DFT results

Al3Ge (space group Fm-3m) by LDA (remark: doubtful: the k-mesh, or the interpolation on it, may be too coarse) -> density of electronic states g(E) within roughly 0.2 eV on either side of the Fermi level 0.377 states/eV per atom, average electron speed at the Fermi level 12.53 10⁵ m/s